At the HSE06 + SOC level, conduction-band electrons in hexagonal sodium phosphide in P63/mmc shows a thermopower at 300 K for a doping level of 1e+18 cm⁻³ of -240 uV/K, a thermopower at 300 K for a doping level of 1e+19 cm⁻³ of -86 uV/K and a thermopower at 300 K for a doping level of 1e+20 cm⁻³ of -24 uV/K.
At the HSE06 + SOC level, conduction-band electrons in tantalum nickel sulfide in Cmcm shows a thermopower at 300 K for a doping level of 1e+18 cm⁻³ of -628 uV/K, a thermopower at 300 K for a doping level of 1e+19 cm⁻³ of -430 uV/K, a thermopower at 300 K for a doping level of 1e+20 cm⁻³ of -236 uV/K and a thermopower at 300 K for a doping level of 1e+21 cm⁻³ of -48 uV/K.
At the r²SCAN + SOC level, p-type conduction in magnesium metasilicate orthopyroxene (remark: The holes are so heavy that they may hop rather than move in bands, which the calculation assumes) shows a thermopower at 300 K for a doping level of 1e+18 cm⁻³ of 727 uV/K, a thermopower at 300 K for a doping level of 1e+19 cm⁻³ of 529 uV/K, a thermopower at 300 K for a doping level of 1e+20 cm⁻³ of 331 uV/K and a thermopower at 300 K for a doping level of 1e+21 cm⁻³ of 135 uV/K.
At the r²SCAN + SOC level, electrons in Sr2Hf7O16 in R-3 shows a thermopower at 300 K for a doping level of 1e+18 cm⁻³ of -689 uV/K, a thermopower at 300 K for a doping level of 1e+19 cm⁻³ of -490 uV/K, a thermopower at 300 K for a doping level of 1e+20 cm⁻³ of -292 uV/K and a thermopower at 300 K for a doping level of 1e+21 cm⁻³ of -100 uV/K.
At the r²SCAN + SOC level, conduction-band electrons in niobium oxytribromide in P-421m (remark: The electrons are so heavy that they may hop rather than move in bands, which the calculation assumes) shows a thermopower at 300 K for a doping level of 1e+18 cm⁻³ of -683 uV/K, a thermopower at 300 K for a doping level of 1e+19 cm⁻³ of -485 uV/K, a thermopower at 300 K for a doping level of 1e+20 cm⁻³ of -288 uV/K and a thermopower at 300 K for a doping level of 1e+21 cm⁻³ of -106 uV/K.
According to r²SCAN + SOC, holes in Dy2O2(SO4) in C2/c has a thermopower at 300 K for a doping level of 1e+18 cm⁻³ of 781 uV/K, a thermopower at 300 K for a doping level of 1e+19 cm⁻³ of 582 uV/K, a thermopower at 300 K for a doping level of 1e+20 cm⁻³ of 384 uV/K and a thermopower at 300 K for a doping level of 1e+21 cm⁻³ of 188 uV/K.
According to HSE06 + SOC, holes in Na3Al(HPO4)(PO4)(OH) in C2/m (remark: The holes are so heavy that they may hop rather than move in bands, which the calculation assumes) has a thermopower at 300 K for a doping level of 1e+18 cm⁻³ of 745 uV/K, a thermopower at 300 K for a doping level of 1e+19 cm⁻³ of 547 uV/K, a thermopower at 300 K for a doping level of 1e+20 cm⁻³ of 347 uV/K and a thermopower at 300 K for a doping level of 1e+21 cm⁻³ of 135 uV/K.
According to HSE06 + SOC, conduction-band electrons in 2H-tungsten disulfide has a thermopower at 300 K for a doping level of 1e+18 cm⁻³ of -576 uV/K, a thermopower at 300 K for a doping level of 1e+19 cm⁻³ of -379 uV/K, a thermopower at 300 K for a doping level of 1e+20 cm⁻³ of -198 uV/K and a thermopower at 300 K for a doping level of 1e+21 cm⁻³ of -76 uV/K.
According to r²SCAN + SOC, p-type conduction in BaF5Y in C2/c (remark: The holes are so heavy that they may hop rather than move in bands, which the calculation assumes) has a thermopower at 300 K for a doping level of 1e+18 cm⁻³ of 713 uV/K, a thermopower at 300 K for a doping level of 1e+19 cm⁻³ of 515 uV/K, a thermopower at 300 K for a doping level of 1e+20 cm⁻³ of 322 uV/K and a thermopower at 300 K for a doping level of 1e+21 cm⁻³ of 156 uV/K.
At the HSE06 + SOC level, holes in MgZnSi2As4 in I-4 shows a thermopower at 300 K for a doping level of 1e+18 cm⁻³ of 392 uV/K, a thermopower at 300 K for a doping level of 1e+19 cm⁻³ of 220 uV/K, a thermopower at 300 K for a doping level of 1e+20 cm⁻³ of 116 uV/K and a thermopower at 300 K for a doping level of 1e+21 cm⁻³ of 47 uV/K.
At the r²SCAN + SOC level, electrons in Bi12SnO20 in I23 shows a thermopower at 300 K for a doping level of 1e+18 cm⁻³ of -541 uV/K, a thermopower at 300 K for a doping level of 1e+19 cm⁻³ of -344 uV/K, a thermopower at 300 K for a doping level of 1e+20 cm⁻³ of -161 uV/K and a thermopower at 300 K for a doping level of 1e+21 cm⁻³ of -44 uV/K.
At the r²SCAN + SOC level, conduction-band electrons in 6H-zinc sulfide in P63mc shows a thermopower at 300 K for a doping level of 1e+18 cm⁻³ of -285 uV/K, a thermopower at 300 K for a doping level of 1e+19 cm⁻³ of -113 uV/K and a thermopower at 300 K for a doping level of 1e+20 cm⁻³ of -29 uV/K.